Computed values

Experimentally, Cs2KYCl6 (Fm-3m) has a = 11.128 Å (elpasolite (cubic K2NaAlF6 type), powder X-ray diffraction). With DFT-r2SCAN, we obtain for Cs₂KYCl₆ in Fm3̄m a density of 2.877 g/cc, a ⟨dNN⟩ of 2.926 angstrom, a lattice parameter a of 11.19 angstrom and an average distance from the Y site to its 6 nearest neighbors of 2.625 angstrom.